| formula | case | functional | S (300 K, doping 1e+18 cm⁻³) [uV/K] | S (300 K, doping 1e+19 cm⁻³) [uV/K] | S (300 K, doping 1e+20 cm⁻³) [uV/K] | S (300 K, doping 1e+21 cm⁻³) [uV/K] |
|---|---|---|---|---|---|---|
| cubic double perovskite Ba2YBiO6 | free carriers (electrons) | HSE06 + spin-orbit coupling | -511 | -316 | -140 | -37 |